Computed values

Calculations on AgBi2SbO6 (R3) with r2SCAN + spin-orbit coupling yield a valence spin splitting of 32 meV and a conduction spin splitting of 410 meV.
Calculations on PtAgAsS2 (Cmc21, #36) with HSE06 + spin-orbit coupling yield a undoped conductivity over relaxation time (a, 600 K) of 0.0088 ×10¹⁸ per Ω m s, a undoped conductivity over relaxation time (a, 900 K) of 0.16 ×10¹⁸ per Ω m s, a undoped conductivity over relaxation time (b, 600 K) of 0.0045 ×10¹⁸ per Ω m s, a undoped conductivity over relaxation time (b, 900 K) of 0.080 ×10¹⁸ per Ω m s, a undoped conductivity over relaxation time (c, 600 K) of 0.0053 ×10¹⁸ per Ω m s and a undoped conductivity over relaxation time (c, 900 K) of 0.091 ×10¹⁸ per Ω m s.
Calculations on a (110)-oriented GaCoTi2 surface (P4/mmm, #123) (film thickness 9.8 Å) with v2-sregTM yield a work function of 4.24 eV.
Calculations on Nb5IrB4 (Pmmn) with r²SCAN yield a volume of 12.4 Å³ per atom.